Calculated properties

r2SCAN gives TiWC2 (space group P63/mmc) a conventional cell volume (Z = 2) of 84.24 Å³. r2SCAN gives TiAu4 (space group Pnma) a volume of the conventional unit cell (Z = 4) of 339.8 Å³. LDA predicts that Rb8GaNbO8 (space group C2/m) has a volume of the conventional unit cell of 718.8 Å³, a number of formula units Z of 2 and a volume per atom of 19.97 Å³. B3LYP gives gamma-CuBr (space group F-43m) a cell volume (8 atoms) of 199.6 Å³. SevenNet-0+D3(BJ) (machine-learned potential) predicts that Sr2InTaO6 (space group C2/m) has a conventional cell volume (Z = 2) of 272.2 Å³ and a volume per atom of 13.61 Å³. PET-OMAD-S (machine-learned potential) gives AuPt2 (space group P-3m1) a cell volume of 46.83 Å³ and a number of atoms in the cell of 3. r2SCAN+rVV10 predicts that CaSiF6 (space group R-3) has a volume of the conventional unit cell (hexagonal axes) of 299.5 Å³ and a number of atoms in the cell of 24. PBEsol predicts that BaZn2Sb2 (space group Pnma) has a cell volume of 535.0 Å³ and a number of atoms in the cell of 20. r2SCAN predicts that BaSrMgS2I2 (space group Cmmm) has a conventional cell volume of 865.4 Å³, a number of atoms in the cell of 28 and a volume per atom of 30.91 Å³. PBEsol gives In2Al2P3As (space group Amm2) a cell volume (16 atoms) of 373.7 Å³. SCAN+rVV10 predicts that HfTiS2Se2 (space group P1) has a unit-cell volume of 133.5 Å³ and a number of formula units Z of 1. r2SCAN+U predicts that Rb2TiF6 (space group P-3m1) has a unit-cell volume (9 atoms) of 144.3 Å³. HSE06 predicts that PdRh2Ga3 (space group P4/mmm) has a cell volume (Z = 1) of 83.33 Å³. PBE predicts that InAlSTe (space group C2) has a volume of the conventional unit cell of 479.6 Å³ and a number of atoms in the cell of 16. r2SCAN+SOC predicts that La2CF2 (space group P-3m1) has a volume of the conventional unit cell (Z = 1) of 91.17 Å³. PBEsol predicts that Hf4TlC3Bi (space group P21/m) has a unit cell volume (18 atoms) of 299.2 Å³. r2SCAN predicts that Sc5Co4Ni (space group P4/mmm) has a conventional cell volume of 155.1 Å³, a number of atoms in the cell of 10 and a volume per atom of 15.51 Å³. r2SCAN+D4 gives ClO (space group P-1) a conventional cell volume (8 atoms) of 167.3 Å³. PBEsol predicts that B2 TiRu (space group Pm-3m) has a volume of the unit cell of 28.31 Å³, a number of atoms in the cell of 2 and a volume per atom of 14.15 Å³. PBEsol predicts that Sn2SeTe (space group C2/m) has a unit-cell volume of 457.7 Å³, a number of formula units Z of 4 and a volume per atom of 28.61 Å³. PBEsol gives Hf2Ti2NbN5 (space group Cm) a unit cell volume of 208.7 Å³ and a number of atoms in the cell of 20. BEEF-vdW predicts that Eu2Pd3 (space group Immm) has a conventional cell volume (Z = 2) of 233.2 Å³. r2SCAN+U+rVV10 gives CaPbCrCl6 (space group Cc) a unit-cell volume of 969.5 Å³ and a number of formula units Z of 4. r2SCAN predicts that BaMg2Bi2 (space group Fmmm) has a conventional cell volume of 649.6 Å³ and a number of formula units Z of 4. GAM predicts that Ca2SnS4 (space group Pbam) has a volume of the unit cell (Z = 2) of 330.6 Å³ and a volume per atom of 23.62 Å³. r2SCAN predicts that Y2C3 (space group C2/m) has a unit cell volume of 140.6 Å³ and a number of formula units Z of 2. PBEsol gives Ga3AlAs4 (space group R3m) a unit-cell volume (hexagonal axes) of 545.0 Å³ and a number of formula units Z of 3. r2SCAN predicts that La23AgAl72 (space group P-6m2) has a unit cell volume of 2139 Å³ and a number of atoms in the cell of 96. RPBE predicts that zabuyelite (Li2CO3) (space group C2/c) has a unit-cell volume (Z = 4) of 258.0 Å³. PBEsol gives In2SbS (space group P4/mmm) a conventional cell volume of 98.81 Å³ and a number of atoms in the cell of 4. SevenNet-l3i5 (machine-learned potential) predicts that TiPtO4 (space group I41md) has a unit-cell volume of 267.4 Å³ and a number of formula units Z of 4. r2SCAN predicts that TaVGe (space group P-62m) has a volume of the unit cell of 138.2 Å³, a number of atoms in the cell of 9 and a volume per atom of 15.36 Å³.